KSi2 in P63/mmc by r²SCAN -> total magnetic moment per atom 0.00 Bohr magnetons per atom
Cd₂SSe in P4̄m2, under biaxial strain of -2.4% in the (001) plane by PBEsol -> volume 26.1 Å³ per atom
La4Ni3O9 in Immm by r²SCAN -> ΔH_f -2.69 eV per atom
HoNiSi₃ in Cmmm by phonons alone in r²SCAN, at 300 K -> r2SCAN electron mean free path at 300 K 8.4 nm
Ag₂AlCrO₄ in R3̄m by r²SCAN -> FM stabilisation energy with both spin configurations on a common structure -43.2 meV per magnetic atom, Δ(E_AFM − E_FM) per +1% volumetric strain 5.81 meV per magnetic atom, volume expansion with ferromagnetically aligned spins relative to antiferromagnetically aligned spins 0.60 %, ratio of magnetic moment magnitudes, parallel to antiparallel spin order 1.02, −Δ(E_FM − E_AFM)/(E_FM − E_AFM) for a 1% volume increase 13.5 %, energy of the ferromagnetic state relative to the antiferromagnetic state at the same geometry 43 meV per magnetic atom
KGeBr3 in Cc by r²SCAN+rVV10 -> mass density 3.52 g/cm³, energy of cohesion 3.03 eV per atom
MgCdSe₂ in R3̄m by SevenNet-0 (machine-learned potential) -> volume 22.4 Å³ per atom
mu-phase W₆Co₇ by PBE -> total magnetic moment per atom 0.15 Bohr magnetons per atom